{"formula": "La3Ni4P4O2", "sg": "I4/mmm", "xc": "r2SCAN", "interband ε2 (0.5 eV)": 27, "interband ε2 (0.75 eV)": 21, "interband ε2 (1 eV)": 26, "interband ε2 (1.25 eV)": 16, "interband ε2 (1.5 eV)": 18, "interband ε2 (2 eV)": 5.5}